At the r2SCAN with HSE06 band edges level, O vacancy in Ca3(PO4)2 (space group R-3m) (site 18h at 0.16 0.84 0.57, in the growth that favours it most) (remark: further charges may be stable) shows a formation energy with the Fermi level at midgap of 1.26 eV.
At the r2SCAN with HSE06 band edges level, the scandium self-interstitial in yttrium orthoscandate (space group P63cm) (in the growth that favours it most) shows a formation energy with the Fermi level at midgap of -1.21 eV.
At the r2SCAN with HSE06 band edges level, O on N's site in Zn2GeSiN4 (space group P21) (site 2a at 0.06 0.34 0.9, in equilibrium with the phases into which the crystal would decompose) shows a formation energy with the Fermi level at midgap of 0.25 eV.
At the r2SCAN with HSE06 band edges level, antisite gallium on the nitrogen sublattice in Ca3Ga2N4 (space group C2/c) (site 8f at 0.12 0.33 0.02, in the growth that favours it most) (remark: further charges may be stable) shows a formation energy with the Fermi level at midgap of 4.45 eV.
At the r2SCAN with HSE06 band edges level, a fluorine atom occupying a sulfur lattice site in AgGaSiS4 (space group I-4) (in the growth that favours it most) shows a formation energy with the Fermi level at midgap of 1.49 eV.
According to r2SCAN+rVV10 with HSE06 band edges, an arsenic atom occupying a tellurium lattice site in Bi3SbTe6 (space group R-3m) (site 6c at 0 0 0.21, in the growth that favours it most) has a formation energy with the Fermi level at midgap of 0.38 eV.
According to r2SCAN+rVV10 with HSE06 band edges, interstitial Cd in Cd2ZnTe3 (space group Cc) (in the growth that favours it most) (remark: further charges may be stable) has a formation energy with the Fermi level at midgap of 1.45 eV.
At the r2SCAN with HSE06 band edges level, a nitrogen atom occupying an oxygen lattice site in CdZn4O5 (space group I-4m2) (site 4f at 0 0.5 0.06, in the growth that favours it most) shows a formation energy with the Fermi level at midgap of 2.93 eV.
According to r2SCAN with HSE06 band edges, S vacancy in K3VO3S (space group P21/m) (in the growth that favours it most) (remark: further charges may be stable) has a formation energy with the Fermi level at midgap of 0.92 eV.
At the r2SCAN with HSE06 band edges level, a nitrogen atom occupying an oxygen lattice site in BaZn(CO3)F2 (space group P63/m) (in the growth that favours it most) (remark: further charges may be stable) shows a formation energy with the Fermi level at midgap of 2.30 eV.
According to r2SCAN+rVV10 with HSE06 band edges, a hydrogen interstitial in BaY2Te4 (space group Pnma) (in the growth that favours it most) has a formation energy with the Fermi level at midgap of 1.91 eV.
At the r2SCAN with HSE06 band edges level, an aluminum atom occupying a zinc lattice site in Cu2ZnSiTe3S (space group Cm) (in the growth that favours it most) shows a formation energy with the Fermi level at midgap of 1.11 eV.
At the r2SCAN+rVV10 with HSE06 band edges level, a selenium atom occupying an arsenic lattice site in Ba2MgAs2 (space group Cmc21) (site 4a at 0 0.44 0.8, in the growth that favours it most) shows a formation energy with the Fermi level at midgap of 0.26 eV.
At the r2SCAN with HSE06 band edges level, a lithium atom occupying a magnesium lattice site in AgMg2GaS4 (space group I-42m) (in the growth that favours it most) (remark: further charges may be stable) shows a formation energy with the Fermi level at midgap of 0.14 eV.
At the r2SCAN+rVV10 with HSE06 band edges level, a hydrogen interstitial in LiNb6Cl19 (space group Pmma) (in the growth that favours it most) shows a formation energy with the Fermi level at midgap of 1.39 eV.
At the r2SCAN+rVV10 with HSE06 band edges level, the fluorine self-interstitial in CaSn2F6 (space group P-1) (in the growth that favours it most) shows a formation energy with the Fermi level at midgap of 0.78 eV.
At the r2SCAN+rVV10 with HSE06 band edges level, a sulfur atom occupying an oxygen lattice site in αII-oxovanadium(V) phosphate (site 2c at 0.25 0.25 0.75, in the growth that favours it most) shows a formation energy with the Fermi level at midgap of 2.44 eV.
According to r2SCAN with HSE06 band edges, a vacant zirconium site in Ruddlesden–Popper Ba3Zr2O7 (in the growth that favours it most) (remark: further charges may be stable) has a formation energy with the Fermi level at midgap of 2.33 eV.
At the r2SCAN with HSE06 band edges level, a vacant thallium site in TlTaS3 (space group Pnma) (in the growth that favours it most) (remark: further charges may be stable) shows a formation energy with the Fermi level at midgap of 0.36 eV.
At the r2SCAN with HSE06 band edges level, the oxygen self-interstitial in TeSeO4 (space group Cc) (in the growth that favours it most) (remark: further charges may be stable) shows a formation energy with the Fermi level at midgap of 0.95 eV.
At the r2SCAN with HSE06 band edges level, a chromium atom occupying a copper lattice site in Y3CuGeSe7 (space group P63) (in the growth that favours it most) (remark: further charges may be stable) shows a formation energy with the Fermi level at midgap of 1.20 eV.
At the r2SCAN with HSE06 band edges level, In on Ge's site in diamond-cubic Ge (space group Fd-3m) (in the growth that favours it most) shows a formation energy with the Fermi level at midgap of 0.48 eV.
At the r2SCAN with HSE06 band edges level, an aluminum atom occupying a magnesium lattice site in Na6MgS4 (space group P63mc) (in the growth that favours it most) shows a formation energy with the Fermi level at midgap of -0.77 eV.
According to r2SCAN+rVV10 with HSE06 band edges, Y on Cd's site in RbCdCl3 (space group Pnma) (in the growth that favours it most) has a formation energy with the Fermi level at midgap of -0.43 eV.